Simulation summary

Ba3CaTe2S3 (P6_3/m), temperature: 600, bands: hse06, carriers: electrons, doping: 19 / AMSET without the carriers' screening of phonons (r2SCAN's bands fitted to HSE06's, with spin-orbit coupling) / mobility of electrons at 600 K by AMSET 30 cm²/(V s) / mobility of electrons at 600 K by AMSET along the second-best axis 0.0 cm²/(V s) / share of polar phonons in the pure crystal's scattering of electrons at 600 K 89 % / rate at which polar phonons scatter electrons in the pure crystal at 600 K 245.1 per ps / mobility with 10¹⁹ electrons per cm³ at 600 K by AMSET 27 cm²/(V s) / conductivity with 10¹⁹ electrons per cm³ at 600 K by AMSET 43 S/cm
PbLu2Te4 (P2/m) / AMSET without the carriers' screening of phonons (r2SCAN's bands fitted to HSE06's, with spin-orbit coupling) / mobility of electrons at 600 K by AMSET 23 cm²/(V s) / peak power factor with electrons at 600 K by AMSET 15.4 μW/(cm K²) / Seebeck coefficient with 10¹⁹ electrons per cm³ at 600 K by AMSET -399 μV/K / peak figure of merit with electrons at 600 K for an assumed lattice 0.65 / mobility of electrons at 600 K by AMSET along the second-best axis 21 cm²/(V s) / rate at which polar phonons scatter electrons in the pure crystal at 600 K 203.9 per ps